First-principles data

Pb2MgUO6 (P21/c), wavelength: 193, thickness: 2000, diameter: 80, bias: 5, gap: HSE06, bands: hse06 by AMSET (on HSE06's bands) → mobility of electrons in the photodiode 0.6 cm²/(V s), mobility of holes in the photodiode 14.1 cm²/(V s)
ThSb2O7 (Imma), wavelength: 248, thickness: 2000, diameter: 80, bias: 5, gap: HSE06, bands: semilocal, electron mobility: 65, hole mobility: 2.8 by a device simulation on DFT inputs (remark: with an input set by hand) → mobility of electrons in the photodiode 65.0 cm²/(V s), mobility of holes in the photodiode 2.8 cm²/(V s)